| Compound | Space group | Theory | Dense L/S contrast of the mask [%] | Reticle-induced offset in best focus between two pitches [nm] |
|---|---|---|---|---|
| WTaB2 | #109 | Meep, on r2SCAN | 95.0 | 5.7 |